Cu4Zn3 (No. 139)
functional: DFT-r2SCAN
resistivity times mean free path along worst axis: 8.15 ×10⁻¹⁶ Ω m²

Mg4PtZn2 (No. 166)
functional: DFT-r2SCAN
resistivity times mean free path along worst axis: 19.2 ×10⁻¹⁶ Ω m²

Mg3Au5 (No. 65)
functional: DFT-r2SCAN
resistivity times mean free path along worst axis: 12.6 ×10⁻¹⁶ Ω m²

La2Pd4Sb3As (P-4m2)
functional: DFT-r2SCAN
resistivity times mean free path along worst axis: 48.8 ×10⁻¹⁶ Ω m²